First-principles data

At the LDA level, Ru$_2$CaGeP (Fmm2) shows a volume of the unit cell (20 atoms) of 326.9 Å³.
At the PBE level, ZnTe (F-43m) shows a volume of the unit cell (8 atoms) of 236.2 Å³.
According to r2SCAN+U+rVV10, the potassium sodium vanadium bromide KNa$_2$VBr$_6$ (R3) has a volume of the unit cell (hexagonal axes, 30 atoms) of 893.1 Å³.
At the PBE+U level, RbGdPdO3 (C2/m) shows a volume of the unit cell of 397.0 Å³ and a number of atoms in the cell of 24.
At the r2SCAN+rVV10 level, LiZnBeAlO4 (I-4) shows a volume of the unit cell of 149.6 Å³ and a number of atoms in the cell of 16.
According to PET-OMat-S+D3(BJ) (machine-learned potential), LuAlBr4Cl2 (C2) has a volume of the unit cell of 451.6 Å³ and a number of atoms in the cell of 16.
At the r2SCAN+rVV10 level, Ti$_3$Te$_2$S$_4$ (R$\bar{3}$m) shows a volume of the unit cell (hexagonal axes, 27 atoms) of 588.3 Å³.
According to r2SCAN+rVV10, AgGe$_2$As$_3$ (Cc) has a volume of the unit cell (24 atoms) of 565.9 Å³ and a volume per atom of 23.58 Å³.
At the r2SCAN level, NaBiS2 (R-3m) shows a volume of the unit cell (hexagonal axes, 12 atoms) of 286.9 Å³.
According to r2SCAN, the potassium yttrium silver oxide KY$_5$Ag$_4$O$_{10}$ (P6$_3$/mmc) has a volume of the unit cell of 656.0 Å³, a number of formula units Z of 2 and a volume per atom of 16.40 Å³.
At the PBEsol level, the scandium zinc selenide Sc$_6$ZnSe$_2$ (P$\bar{6}$2m) shows a volume of the unit cell of 175.8 Å³ and a number of formula units Z of 1.
At the PBEsol level, the strontium tin sulfide Sr$_2$SnS$_3$ (C2/c) shows a volume of the unit cell (24 atoms) of 621.6 Å³.